First-principles data

Task: estimate the r²SCAN+U result for NpO6Ti2 in C2/m.
Answer: fully spin-polarised energy range at the top of the valence band 1.42 eV and opposite-spin CBM relative to the overall CBM 0.47 eV

Q: What does r²SCAN+U give for F6PuV in C2/m?
A: The fully spin-polarised energy range at the top of the valence band is 4.23 eV and the opposite-spin CBM relative to the overall CBM is 1.35 eV.

Task: estimate the r²SCAN+U result for Ba2Mn2F11 in P32.
Answer: fully spin-polarised energy range at the top of the valence band 0.67 eV and opposite-spin CBM relative to the overall CBM 1.20 eV

Q: What does r²SCAN+U give for gaudefroyite (B3CCa4Mn3O15)?
A: The fully spin-polarised energy range at the top of the valence band is 1.77 eV and the opposite-spin CBM relative to the overall CBM is 1.19 eV.

Task: estimate the r²SCAN+U result for AsCNaO7V in P2_1.
Answer: fully spin-polarised energy range at the top of the valence band 0.74 eV and opposite-spin CBM relative to the overall CBM 0.73 eV

Q: What does r²SCAN+U give for F6K3Mo in Fm-3m?
A: The fully spin-polarised energy range at the top of the valence band is 3.35 eV and the opposite-spin CBM relative to the overall CBM is 0.16 eV.

Task: estimate the r²SCAN result for F6IrSr in R-3.
Answer: fully spin-polarised energy range at the top of the valence band 0.30 eV and opposite-spin CBM relative to the overall CBM 2.72 eV

Q: What does r²SCAN give for O2PuTeY in I4mm?
A: The fully spin-polarised energy range at the top of the valence band is 1.02 eV and the opposite-spin CBM relative to the overall CBM is 0.90 eV.

Q: What does r²SCAN+rVV10 give for VSeCl in C2/m?
A: The fully spin-polarised energy range at the top of the valence band is 0.96 eV and the opposite-spin CBM relative to the overall CBM is 0.55 eV.

Task: estimate the r²SCAN+U result for NiO6PuSr2 in P2_1/c.
Answer: fully spin-polarised energy range at the top of the valence band 1.06 eV and opposite-spin CBM relative to the overall CBM 0.94 eV

Q: What does r²SCAN+U give for NaMgPuCl6 in P-31c?
A: The fully spin-polarised energy range at the top of the valence band is 1.65 eV and the opposite-spin CBM relative to the overall CBM is 1.67 eV.

Task: estimate the r²SCAN result for K2O6OsRb3 in C2/m.
Answer: fully spin-polarised energy range at the top of the valence band 1.44 eV and opposite-spin CBM relative to the overall CBM 0.21 eV

Q: What does r²SCAN+rVV10 give for Cl3FNp in C2/m?
A: The fully spin-polarised energy range at the top of the valence band is 0.97 eV and the opposite-spin CBM relative to the overall CBM is 0.86 eV.

Task: estimate the r²SCAN+U result for pyrochlore Mn2O7Sc2.
Answer: fully spin-polarised energy range at the top of the valence band 0.05 eV and opposite-spin CBM relative to the overall CBM 1.06 eV

Task: estimate the r²SCAN+U result for NaNpMo2O8 in I-4.
Answer: fully spin-polarised energy range at the top of the valence band 2.71 eV and opposite-spin CBM relative to the overall CBM 0.24 eV

Q: What does r²SCAN give for Rb3GdSb2O6 in P-3m1?
A: The fully spin-polarised energy range at the top of the valence band is 0.19 eV and the opposite-spin CBM relative to the overall CBM is 0.03 eV.

Q: What does r²SCAN+rVV10 give for C12H36Br2P4Tc in I-42m?
A: The fully spin-polarised energy range at the top of the valence band is 0.28 eV and the opposite-spin CBM relative to the overall CBM is 1.27 eV.

Q: What does r²SCAN+rVV10 give for EuI6Pb2 in R-3m?
A: The fully spin-polarised energy range at the top of the valence band is 2.27 eV and the opposite-spin CBM relative to the overall CBM is 0.00 eV.

Task: estimate the r²SCAN+U result for CsF3Fe in C2/c.
Answer: fully spin-polarised energy range at the top of the valence band 0.19 eV and opposite-spin CBM relative to the overall CBM 0.10 eV

Task: estimate the r²SCAN+U result for Bi2MgVO6 in P21/c.
Answer: fully spin-polarised energy range at the top of the valence band 0.76 eV and opposite-spin CBM relative to the overall CBM 0.67 eV

Q: What does r²SCAN+U give for IrNiO6Pd in P-31c?
A: The fully spin-polarised energy range at the top of the valence band is 0.02 eV and the opposite-spin CBM relative to the overall CBM is 1.56 eV.

Task: estimate the r²SCAN+rVV10 result for K3LiPa3Se8 in R-3m.
Answer: fully spin-polarised energy range at the top of the valence band 1.36 eV and opposite-spin CBM relative to the overall CBM 0.34 eV

Task: estimate the r²SCAN+U result for CuF6FrV in Imma.
Answer: fully spin-polarised energy range at the top of the valence band 0.77 eV and opposite-spin CBM relative to the overall CBM 0.12 eV

Q: What does r²SCAN+U give for CaF8Na2Pu in I-4m2?
A: The fully spin-polarised energy range at the top of the valence band is 1.24 eV and the opposite-spin CBM relative to the overall CBM is 1.00 eV.

Q: What does r²SCAN+U give for MnO6Y2Zn in P2_1/c?
A: The fully spin-polarised energy range at the top of the valence band is 0.03 eV and the opposite-spin CBM relative to the overall CBM is 0.95 eV.

Task: estimate the r²SCAN+U result for Br6KLi2U in C2/c.
Answer: fully spin-polarised energy range at the top of the valence band 2.27 eV and opposite-spin CBM relative to the overall CBM 0.41 eV

Task: estimate the r²SCAN+rVV10 result for Br6Fr2Ta in Fm-3m.
Answer: fully spin-polarised energy range at the top of the valence band 2.30 eV and opposite-spin CBM relative to the overall CBM 0.41 eV

Task: estimate the r²SCAN+rVV10 result for C11H9CeN2O7 in P-1.
Answer: fully spin-polarised energy range at the top of the valence band 2.60 eV and opposite-spin CBM relative to the overall CBM 0.12 eV

Q: What does r²SCAN+U give for HoMnO3 in P6_3cm?
A: The fully spin-polarised energy range at the top of the valence band is 0.47 eV and the opposite-spin CBM relative to the overall CBM is 0.61 eV.

Q: What does r²SCAN+U give for CrGdO4 in I4_122?
A: The fully spin-polarised energy range at the top of the valence band is 2.14 eV and the opposite-spin CBM relative to the overall CBM is 0.67 eV.

Task: estimate the r²SCAN result for CaClEuN in R3m.
Answer: fully spin-polarised energy range at the top of the valence band 2.31 eV and opposite-spin CBM relative to the overall CBM 0.26 eV

Q: What does r²SCAN give for As6Eu2O11 in P1?
A: The fully spin-polarised energy range at the top of the valence band is 3.32 eV and the opposite-spin CBM relative to the overall CBM is 0.00 eV.